Formula	Symmetry	Functional	Atomic volume [Å3/atom]
TaRhPtPd	No. 119	DFT (LDA)	15